First-principles data

- C6H4Br2O2S in Cc: r2SCAN+rVV10 hole effective mass along b 4.3 m_0, hole effective mass along the c axis 11 m_0